Calculated properties

Formula	Symmetry	Functional	Result
orthorhombic BiSn	Imm2	r²SCAN+rVV10	E<sub>hull</sub> 93 meV per atom; E<sub>coh</sub> 2.91 eV/atom; DOS at the Fermi level 0.53 per eV per atom; bare Sommerfeld coefficient 2.52 mJ/(mol K²); calculated density 8.96 g/cm^3; formation energy per atom including spin-orbit coupling 0.106 eV/atom
Li2SrSiTe4	I-42m	r²SCAN+rVV10, harmonic	ratio of upper to lower edge energy of the lowest-energy phonon gap with the r2SCAN meta-GGA (taken as 1 if gapless) 1.12; r2SCAN ZPE 30.7 meV per atom; S<sub>vib</sub>(298 K, r2SCAN) 307.2 J/(mol K)
Y3Ni4Ge2Si2	Immm	r²SCAN	E<sub>hull</sub> 47 meV per atom; E<sub>coh</sub> 5.17 eV/atom; DOS at the Fermi level 0.45 per eV per atom; bare Sommerfeld coefficient 11.7 mJ/(mol K²); calculated density 6.54 g/cm^3
TaRh4	I4/mmm	PBEsol+DMFT	Sommerfeld coefficient γ 15.780 mJ/(mol K²)
tetragonal CrCu<sub>2</sub>Te<sub>4</sub>	I-42m	r²SCAN+rVV10	E<sub>hull</sub> 193 meV per atom; E<sub>coh</sub> 3.18 eV/atom; DOS at the Fermi level 0.40 per eV per atom; bare Sommerfeld coefficient 6.58 mJ/(mol K²); calculated density 6.21 g/cm^3; formation energy per atom including spin-orbit coupling -0.032 eV/atom
cubic AlTaTiW	F-43m	PET-OMAD-S (machine-learned potential)	softest optical mode frequency at q = 0 (negative if unstable) 146.7 cm-1; direction-averaged CLTE at 300 K 7.223 ppm/°C; Grüneisen coefficient at a temperature of 300 K 1.595; heat capacity at constant pressure (300 K) 92.76 J/(mol K); entropy S at T = 298.15 K 123.40 J/(mol K)
orthorhombic O<sub>4</sub>SbSn	Cmmm	r²SCAN	entropy of lattice vibrations at 50 K 8.4 J/(mol K); entropy of lattice vibrations at 100 K 31.2 J/(mol K); entropy of lattice vibrations at 200 K 81.0 J/(mol K); entropy of lattice vibrations at 298 K 123.6 J/(mol K); entropy of lattice vibrations at 600 K 215.4 J/(mol K); entropy of lattice vibrations at 1000 K 288.6 J/(mol K)
monoclinic F<sub>4</sub>Pt	P2/c	r²SCAN+rVV10	entropy of lattice vibrations at 50 K 17.0 J/(mol K); entropy of lattice vibrations at 100 K 41.5 J/(mol K); entropy of lattice vibrations at 200 K 86.0 J/(mol K); entropy of lattice vibrations at 298 K 122.0 J/(mol K); entropy of lattice vibrations at 600 K 198.0 J/(mol K); entropy of lattice vibrations at 1000 K 259.5 J/(mol K)